Q: What does PBEsol+DMFT at 600 K with a fixed double counting give for ZrTiVMn3 (space group P-3m1)?
A: The proportion of states on the magnetic ions at the poorer edge of the DMFT band gap, defined as 0 if the gap is absent or set by a broad band is 0.00 % and the electronic heat capacity coefficient by DMFT is 41.4 mJ/(mol K²).

Q: What does r2SCAN+rVV10 give for Ba$_2$AgSe$_3$ (space group Cmcm, #63)?
A: The energy above the hull (EAH) is 119 meV per atom, the E$_{coh}$ is 4.15 eV atom⁻¹, the D(E$_F$) is 0.62 per eV per atom, the band value of the electronic specific heat coefficient is 8.76 mJ/(mol K²) and the ρ$_{calc}$ is 5.55 g cm⁻³.

Task: estimate the r²SCAN result for LiAuSn (space group P6$_3$/mmc, #194).
Answer: energy above the hull (EAH) 0.0 meV per atom, E$_{coh}$ 3.18 eV atom⁻¹, D(E$_F$) 0.25 per eV per atom, band value of the electronic specific heat coefficient 1.77 mJ/(mol K²), ρ$_{calc}$ 9.24 g cm⁻³ and heat of formation with spin-orbit effects included -0.434 eV atom⁻¹

Task: estimate the PBEsol+DMFT result for MnFeIr6 (space group P4/mmm).
Answer: Sommerfeld coefficient 31.624 mJ/(mol K²)